{"compound": "MgNi₃O₇", "space_group": "#148", "method": "r2SCAN+U", "unit cell volume (hexagonal axes, 66 atoms) [Å³]": 674.5}